DFT results

| compound | symmetry | system | method | remark | result |
|---|---|---|---|---|---|
| GaCuMn | P-6m2 | (11-20) surface plane, 8.1 Å film | BEEF-vdW | doubtful: it includes the strain energy of another functional's geometry | surface energy per unit area 1.3 J/m2 |
| Bi3SbTe2 | C2/c | - | r2SCAN+rVV10 | - | worst-axis resistivity scaling figure of merit ρ0 × λ 14.3 ×10⁻¹⁶ Ω m² |
| RuVLiSi | F-43m | - | GGA-PBEsol | - | longitudinal sound speed in the polycrystalline material 7.169 km/s; S-wave velocity of the polycrystalline material 3.978 km/s; Debye temperature from elastic constants 573.5 K |
| PuNa5O6 | C2/m | - | r²SCAN | - | stiffness coefficient c11 114 GPa; stiffness coefficient c12 37.1 GPa; stiffness coefficient c13 29.5 GPa; stiffness coefficient c22 123 GPa; stiffness coefficient c23 26.1 GPa; stiffness coefficient c33 122 GPa |
| In4P3N | Cm | - | SevenNet-0 (machine-learned potential) | - | lowest Γ-point phonon frequency excluding acoustic modes (imaginary reported as negative) 53.84 cm⁻¹ |
| TiMg6O8 | Fm-3m | Li-for-Mg substitution (Li_Mg) | DD-RSH-CAM | further charges may be stable | trap level Et − Ev (0/-) 1.91 eV; trap depth Ec − Et (0/-) 5.85 eV |
| cubic Co2FeAl(110)/tetragonal CaCrO4(101) stack | - | - | r2SCAN+rVV10 | - | shortest film–substrate distance 1.82 Å; dipole potential step across the interface -1.58 eV |
| InAgGeTe4 | I-4 | Mg-for-In substitution (Mg_In), in the growth that favours it most | r2SCAN+rVV10 with HSE06 band edges | - | formation energy ΔEf with the Fermi level at the center of the bandgap 0.19 eV |
| GaLi3Cs2O4 | Ibam | - | r²SCAN | - | hole effective mass along [010] 5.7 mₑ; hole effective mass along the c axis 6.3 mₑ; effective hole mass parallel to a 6.5 mₑ |
| AlMgCaNaS4 | Pc | - | r2SCAN, of the electrons alone, at long wavelengths | - | optical birefringence 0.026; refractive index 1.925 |
| cubic TiC(100)/cubic V3Sb(100) stack | - | - | r2SCAN+rVV10 | - | work of interfacial separation 2.89 J/m2; shortest film–substrate distance 1.92 Å; contact potential difference V_CPD 1.11 eV |
| Pb2O3 | P21/c | - | r²SCAN | - | average linear CTE at 100 K 4.0 10⁻⁶/K; average linear CTE at 200 K 6.1 10⁻⁶/K; average linear CTE at 300 K 7.1 10⁻⁶/K; average linear CTE at 400 K 7.6 10⁻⁶/K; average linear CTE at 500 K 7.9 10⁻⁶/K; average linear CTE at 700 K 8.1 10⁻⁶/K |
| CeNaBrCl4 | C2/m | - | r2SCAN+rVV10 | - | cell volume per atom 32 Å3/atom |
| Sb2Te3 | Pnma | temperature: 600, carriers: electrons, doping: 19 | AMSET, without screening, in r2SCAN with spin-orbit coupling | - | AMSET-calculated electron mobility μe at 600 K 64 cm² V⁻¹ s⁻¹; n-type Seebeck coefficient S (10¹⁹ cm⁻³, 600 K, AMSET) -295 μV/K |
| Ga4AuS7 | Pmn21 | - | r2SCAN+rVV10 | - | absolute local spin moment on Au including SOC 0.16 Bohr magnetons |
| ZrO2 | P42/nmc | electrons | HSE06 with spin–orbit coupling | - | Seebeck coefficient (1e+18 cm⁻³ doping, 300 K) -484 μV/K; Seebeck coefficient (1e+19 cm⁻³ doping, 300 K) -289 μV/K; Seebeck coefficient (1e+20 cm⁻³ doping, 300 K) -117 μV/K; Seebeck coefficient (1e+21 cm⁻³ doping, 300 K) -36 μV/K |
| Bi3Ca4Sr2F2 | I4/mmm | - | r2SCAN+rVV10 | - | wavelength of the reflectance dip 420 nm; reflectance at the local minimum of the reflection spectrum 32 % |
| MoCaBa2O6 | C2/m | - | LAK | doubtful | harmonic average of the effective mass of holes over crystal directions 4.191 mₑ |
| LaFeSi3 | I4mm | - | PET-OMat-S (machine-learned potential) | - | lowest Γ-point phonon frequency excluding acoustic modes (imaginary reported as negative) 139.5 cm⁻¹ |
| Al2MgTeO6 | C2/c | at 600 K | r²SCAN | - | phonon frequency at 50% of cumulative κ_lat (grain size 100 nm) 84 cm⁻¹; phonon frequency at 90% of cumulative κ_lat (grain size 100 nm) 341 cm⁻¹ |
| ZrSi | Pnma | - | r²SCAN | - | ⟨ε2^inter⟩ (800–2500 nm) 40 |
| HfSrO3 | P4mm | - | r²SCAN | - | stiffness coefficient c11 358 GPa; stiffness coefficient c12 80.7 GPa; stiffness coefficient c13 83.1 GPa; stiffness coefficient c33 313 GPa; stiffness coefficient c44 74.2 GPa; stiffness coefficient c66 87.4 GPa |
| Li2W2O7 | P-1 | Ta on W's site, site 2i at 0.19 0.95 0.84 | r2SCAN with HSE06 band edges | further charges may be stable | ZPL position for electron capture by a center of charge 0 3.81 eV |
| Zn5Ni6Mg | Immm | - | r²SCAN | - | hyperbolic bandwidth 0.00 eV; ⟨ε2^inter⟩ (800–2500 nm) 23 |